Within DFT-PBEsol, Sc2SiGeO7 (Imma, No. 74) is found to have a unit cell volume (Z = 4) of 422.5 Å³.
Within r2SCANh, NaScSe2 (R-3m, No. 166) is found to have a cell volume V (hexagonal axes) of 275.3 Å³ and a number of atoms in the cell of 12.
Within rSCAN, cubic SrTiO3 is found to have a volume of the unit cell (5 atoms) of 59.80 Å³.
LiMnP (P4/nmm, No. 129) was studied in DFT-r2SCAN, where its volume of the unit cell equals 98.10 Å³ and its number of atoms in the cell equals 6.